Calculated properties

At the r2SCAN level, Ga1 O3 Y1 (C2/c, No. 15) shows a max. polar LO freq. of 753 1/cm.
At the r²SCAN+rVV10 level, Cu2 Fe4 Hf3 Zr1 (P1, No. 1) shows an electronic density of states near the Fermi level (within about 0.4 eV) of 0.952 states/eV per atom and a mixing energy relative to Zr2Fe2Cu and Hf2Fe2Cu in the C2/c structure of 0.764 meV/atom.
At the r²SCAN+rVV10 level, MnSeTe (P3m1) shows a net magnetization of 1.02 μB/atom.
At the r2SCAN level, Ga1 In1 Sn1 Zn1 (F-43m, No. 216) shows an In–Ga nearest-neighbor distance of 3.05 angstrom, a Zn–In nearest-neighbor distance of 3.05 angstrom and a Zn–Sn nearest-neighbor distance of 3.05 angstrom.
According to r2SCAN, Ca2Ir2GaAl3 (Cm) has a g(EF) of 0.44 per eV per atom.
At the r²SCAN+rVV10 with HSE06 band edges level, Pnma BaCO3(100) on P-3m1 La2O3(0001) shows a barrier height for holes going from the film to the substrate of -1.15 eV and a barrier height for electrons going from the substrate to the film of -0.16 eV.
According to r²SCAN+rVV10 with HSE06 band edges, a F atom occupying a Se lattice site (FSe) in Ba2 Se4 Si1 (P21/m, No. 11) (site 4f at 0.01 0.51 0.28, in the growth that favours it most) has a formation energy with the Fermi level at midgap of 0.88 eV.
According to r²SCAN+rVV10, La2 Lu1 Se3 (P-3m1, No. 164) has a principal component of the electric field gradient at the lanthanum site of -1.95 ×10²¹ V/m², a ηQ(La) of 0.00, an unsigned quadrupole coupling constant (QCC) of La of 9.71 MHz, a max. NQR freq. (La) of 2.08 MHz, a principal component of the electric field gradient at the lutetium site of 1.23 ×10²¹ V/m² and a ηQ(Lu) of 0.00.
According to MACE-MPA-0 (machine-learned potential), Ir2 Pt1 Si4 (R-3m, No. 166) (at 3 GPa) has a softest optical mode frequency at q = 0 (negative if unstable) of 62.98 1/cm.
According to r2SCAN, Ga1 Pt2 V1 (P4/mmm, No. 123) has an imaginary part of the interband dielectric function at 0.5 eV of 55, an imaginary part of the interband dielectric function at 0.75 eV of 41, an imaginary part of the interband dielectric function at 1 eV of 42, an imaginary part of the interband dielectric function at 1.25 eV of 33, an imaginary part of the interband dielectric function at 1.5 eV of 26 and an imaginary part of the interband dielectric function at 2 eV of 23.
According to r2SCAN, Sc3Pd4Ge4 (Immm) has a mean Bader atomic volume of scandium of 11.6 Å³, a mean Bader atomic volume of palladium of 19.2 Å³ and a mean Bader atomic volume of germanium of 19.2 Å³.
According to HSE06, B5 Co1 Ho1 O10 (P21/c, No. 14) (remark: 4f moments left out) has a largest magnitude of the magnetisation integrated over one Co-centred atomic sphere of 2.63 μ_B.
According to r2SCAN, Mg2PdGa2 (C2/m) has a bulk elastic modulus of 73 GPa.
At the r²SCAN shifted to the HSE06 gap level, O6 Sr1 V2 (P-31m, No. 162) shows a static refractive index n(0) of 2.36, a high-frequency relative permittivity of 5.55, a n(589 nm) of 2.52, a static electronic birefringence of 0.219, a birefringence at 589 nm of 0.296 and a constringence of 9.8.
According to r²SCAN+rVV10 shifted to the HSE06 gap, Ba1 Mn1 S3 Sr1 (Pnma, No. 62) has an a-axis refractive index at 589 nm of 2.33, a refractive index nb at 589 nm of 2.36 and a nc(589 nm) of 2.33.
According to HSE06, substitutional N (NSi) in hexagonal diamond Si (remark: further charges may be stable) has a charge-state transition level (+/−) referenced to the VBM of 0.44 eV and a charge-state transition level (+/−) under the CBM of 0.53 eV.